| compound | symmetry | system | functional | remark | total magnetization of the cell [μ_B] | maximum site-projected spin moment [μ_B] |
|---|---|---|---|---|---|---|
| rutile GeO2 | P4_2/mnm, tetragonal | Be_{Ge}, 1 out of 8 | r2SCAN meta-GGA | doubtful: the moment doesn't fit the electron count, so bands are partly filled on this k-mesh | 1.656 | 0.207 |
| trigonal BiSb5Se3Te6 | P3m1, trigonal | neutral Bi_{Se} (next to 6 Sb), 45-site supercell | MS-B86bl | doubtful: the moment doesn't fit the electron count, so bands are partly filled on this k-mesh | 0.540 | 0.056 |
| K3PtH5 | P4/mbm | Au substituting for Pt, 1 in 4 | DFT-LDA | - | 0.950 | 0.068 |
| monoclinic Ca5MnSe6 | C2/m, monoclinic | Br_{Se} (site 2 of 2), 1 out of 18 | DFT-LDA | - | 14 | 4.649 |